DFT results

Task: estimate the r²SCAN result for the strontium ruthenium oxide Sr2Ru3O8 (space group C2/m).
Answer: C44 38.2 GPa, C55 51.7 GPa, C66 12.0 GPa, C15 -7.2 GPa, C25 -7.5 GPa and C35 -5.1 GPa

Q: What does r2SCAN with HSE06's opening give for SiO2(amorphous)/HfO2(largely crystalline) with a layer of 75% P–25% Y mixed oxide (remark: a learned potential made the glass)?
A: The calculated Eg(slab) is 4.852 eV.

Q: What does r²SCAN give for the cadmium nickel chromium sulfide Cd3NiCr8S16 (space group Cc)?
A: The maximum local magnetic moment is 2.80 Bohr magnetons and the μ_0M_s is 0.49 T.

Q: What does r²SCAN give for NbRh5 (space group Cmmm)?
A: The average Bader volume of Nb is 11.6 Å3 and the average Bader volume of Rh is 14.8 Å3.

Q: What does LDA give for the manganese selenide MnSe2 (space group P-3m1) (magnetic ordering: UUD)?
A: The maximum local spin moment is 2.603 Bohr magnetons and the relative total energy (ferromagnetic start = 0) is 14.38 meV per Mn atom.
As measured, MnSe2 (pyrite, Pa-3) has an ordered moment of 5 μB (for Mn).

Q: What does r²SCAN give for K4NaHg3F12 (space group Im-3m)?
A: The μ_0M_s is 0.033 T and the P(EF) is -84 %.

Q: What does r2SCAN+rVV10 give for the yttrium cobalt chloride Y7CoCl12 (space group R-3)?
A: The Y–Co nearest-neighbor distance is 2.55 angstrom and the Y–Cl nearest-neighbor distance is 2.65 angstrom.

Q: What does HSE06 give for Na2S4O6·2H2O (space group C2)?
A: The calculated E_gap is 4.94 eV.

Q: What does r2SCAN+rVV10 give for the barium palladium thorium selenide BaPdThSe3 (space group Cmcm)?
A: The distance to the convex hull is 1 meV per atom, the E_coh is 5.38 eV atom⁻¹, the mass density is 7.41 g cm⁻³ and the formation energy with SOC is -1.858 eV atom⁻¹.

Task: estimate the HSE06 result for the silver tin arsenide AgSn2As3 (space group Cc).
Answer: calculated energy of the lowest unoccupied state relative to the highest occupied state 0.042 eV

Q: What does r2SCAN+rVV10 give for the thallium americium sulfide TlAmS2 (space group R-3m)?
A: The unscreened plasma energy of the conduction electrons is 1.58 eV, the lowest principal unscreened plasma frequency is 0.08 eV, the lowest plasmon excitation energy is 8.49 eV, the interband transition threshold is 0.42 eV, the solar absorptance of an opaque sample is 74 % and the luminous transmittance of a 10 nm thick film is 58 %.

Task: estimate the r²SCAN result for the palladium gold antimonide Pd2AuSb (space group Fm-3m).
Answer: atomic volume 17.3 Å³/atom